First-principles data

Within DFT-r2SCAN, the (110) V$_{2}$GaLaSr$_{2}$O$_{9}$ surface in C2, No. 5 is found to have a γ$_{surf}$ of 1.06 J/m^2.
Within HSE06+D3, a free-standing 2D crystal of Bi$_{2}$Se$_{2}$Te in R3m, No. 160 (1 layer thick) is found to have a cleavage energy E$_{cl}$ of 0.25 J/m^2.
Within DFT (LDA), AlIn$_{3}$PAs$_{3}$ in Pmm2, No. 25 is found to have a frequency of the lowest Γ-point optical mode (negative values denote imaginary frequencies) of 45.40 cm-1.
Within r2SCAN+U, Mn$_{4}$Sr$_{3}$O$_{12}$ in P$\bar{3}$m1, No. 164 is found to have an E$_{f}$ of -2.16 eV per atom.
Within HSE06 + spin-orbit coupling, holes in Cu2MoS4 in P-42m is found to have a Seebeck coefficient S at room temperature and doping concentration 1e+18 cm⁻³ of 580 μV/K, a Seebeck coefficient S at room temperature and doping concentration 1e+19 cm⁻³ of 383 μV/K, a Seebeck coefficient S at room temperature and doping concentration 1e+20 cm⁻³ of 199 μV/K and a Seebeck coefficient S at room temperature and doping concentration 1e+21 cm⁻³ of 85 μV/K.
the (111) Ni$_{9}$Sr$_{2}$Ge surface in Cmmm, No. 65 was studied in DFT-r2SCAN, where its γ$_{surf}$ equals 1.53 J/m^2.
Within DFT-PBEsol, the point defect Ni$_{Ti}$ (q = 0) in NiTiMg in P4/nmm, No. 129 (pure-element reservoirs, 24-atom supercell) is found to have a defect formation enthalpy ΔH$_{f}$ of 0.68 eV.
ZnMg$_{2}$Si$_{2}$ in P$\bar{1}$, No. 2 was studied in DFT-r2SCAN, where its reflectivity (450 nm) equals 64 %, its reflectivity (550 nm) equals 56 %, its reflectivity (633 nm) equals 53 % and its reflectivity (650 nm) equals 52 %.